{"compound": "Er(SeO3)F", "space_group": "No. 14", "method": "DFT (r2SCAN)", "average vibrational frequency of the erbium atoms [cm⁻¹]": 134, "average vibrational frequency of the selenium atoms [cm⁻¹]": 266, "average vibrational frequency of the oxygen atoms [cm⁻¹]": 434, "average vibrational frequency of the fluorine atoms [cm⁻¹]": 305}
{"compound": "ScRh3", "space_group": "Pm-3m", "method": "DFT (r2SCAN)", "average vibrational frequency of the scandium atoms [cm⁻¹]": 205, "average vibrational frequency of the rhodium atoms [cm⁻¹]": 149}